Computed values

Sn₆Ru₄Ca [#121]; r2SCAN meta-GGA (remark: metallic, and in good metals electrons carry most of the heat); bulk over shear modulus: 2.16; longitudinal sound speed: 4.87 km/s; transverse sound speed: 2.61 km/s; mean sound speed: 2.91 km/s; Debye temperature: 313 K; minimum lattice thermal conductivity: 0.73 W/(m K)
beta-Zn2V2O7 [C2/m], (010) surface, ending in Zn over 2 O; r2SCAN meta-GGA; surface energy: 0.66 J/m²